DFT results

We ran r2SCAN on the calcium titanium oxide CaTi₂O₅ in Cmcm (temperature: 300, carriers: holes, doping: 19) and found that its effective polar phonon energy is 80 meV and its longitudinal modulus used as AMSET input is 257 GPa.